Calculated properties

According to HSE06 hybrid DFT, AgHg2InSe4 (I-42m, no. 121) has a calculated E_gap of 0.40 eV.

At the HSE06 hybrid DFT level, a Ca2MgCu4(101) slab (I4/mcm, no. 140) (12.0 Å slab) shows a calculated E_gap of 0.00 eV.

At the DD-r2SCANH level, C2H10N2Se5 (P21212, no. 18) shows a calculated E_gap of 2.14 eV.

According to HSE06 hybrid DFT, Cs2KMnAs2 (Ibam) has a calculated E_gap of 0.00 eV.

According to HSE06 hybrid DFT, YInSe3 (R3m, no. 160) has a calculated E_gap of 1.47 eV.

According to HISS, the (010) surface of W7Ag (Cmmm) (8.9 Å film) has a calculated E_gap of 0.00 eV.

According to HSE06 hybrid DFT, TlCdCo2Cl8 (P-1, no. 2) has a calculated E_gap of 0.29 eV.

At the r2SCAN+SOC level, CaZnSi3 (I4mm, no. 107) shows a calculated E_gap of 0.00 eV.

According to HSE06 hybrid DFT, KScBr4 (C2/c, no. 15) has a calculated E_gap of 4.14 eV.

According to r2SCAN-L, MgCu2Ga (P4/mmm, no. 123) (+1.2% [100]/[001] shear strain) has a calculated E_gap of 0.00 eV.

At the r2SCAN meta-GGA level, Sr3Mg4Pt4 (Immm, no. 71) shows a calculated E_gap of 0.00 eV.

At the HSE12s+SOC level, Nb2RuAl3 (P63/mmc) shows a calculated E_gap of 0.00 eV.

At the HSE06 hybrid DFT level, SrCa4Se5 (C2/m) shows a calculated E_gap of 2.97 eV.

According to HSE06 hybrid DFT, AlB4N5 (I-4m2, no. 119) (-0.75% (001) biaxial strain) has a calculated E_gap of 4.63 eV.

At the HSE06 hybrid DFT level, RbPbPO4 (P21/m, no. 11) shows a calculated E_gap of 4.84 eV.

At the revTPSS level, NaPtPb2 (Cmcm, no. 63) shows a calculated E_gap of 0.00 eV.

At the HSE06 hybrid DFT level, KTl2TbBr6 (R3, no. 146) (remark: 4f levels left out) shows a calculated E_gap of 4.89 eV.

At the r2SCAN+rVV10 level, C6H6Cl2KNO3S (P21/c, no. 14) shows a calculated E_gap of 3.41 eV.

According to r2SCAN meta-GGA, Nb2VSn (P42/mmc) has a calculated E_gap of 0.00 eV.

At the rMGGAC level, MgSnZn4O6 (P3, no. 143) shows a calculated E_gap of 1.98 eV.

According to mBEEF, RbHO (Cmc21) has a calculated E_gap of 4.36 eV.

At the HSE06 hybrid DFT level, Tl3HoSc2Se6 (C2/m, no. 12) (remark: 4f levels left out) shows a calculated E_gap of 1.24 eV.

According to HSE12, a PbSe2(110) slab (Pa-3, no. 205) (5.1 Å slab) has a calculated E_gap of 2.04 eV.

At the HSE06 hybrid DFT level, RuSi15C16 (Cm) shows a calculated E_gap of 2.19 eV.

At the HSE06 hybrid DFT level, ZnIn4P4S (R3m, no. 160) shows a calculated E_gap of 1.37 eV.

At the HSE06 hybrid DFT level, Cs3La2TbTe6 (C2/m, no. 12) (remark: 4f levels left out) shows a calculated E_gap of 2.10 eV.

At the HSE06 hybrid DFT level, Hf2VMo2 (R-3m, no. 166) (+2.4% strain applied along the [11-20] axis) shows a calculated E_gap of 0.00 eV.

According to HSE06 hybrid DFT, K4VF6 (R-3c, no. 167) has a calculated E_gap of 3.18 eV.

At the GW (G0W0@HSE06) level, Hg3CdS4 (P-43m, no. 215) shows a calculated E_gap of 0.70 eV.

At the PBEsol+DMFT level, Ti2HfZn3 (P4/mmm, no. 123) shows a calculated E_gap of 0.00 eV.

At the HISS level, a CdZn2S3(11-20) slab (R3m, no. 160) (5.8 Å slab) shows a calculated E_gap of 3.83 eV.

At the HSE06 hybrid DFT level, BeZnTe2 (Pmc21, no. 26) shows a calculated E_gap of 2.41 eV.